Calculated properties

Crystal	Symmetry	Theory	net spin moment [μ_B/atom]
cubic In7 Pd6 Rh2 Zn1	Fd-3m, cubic	r2SCAN+rVV10	0.00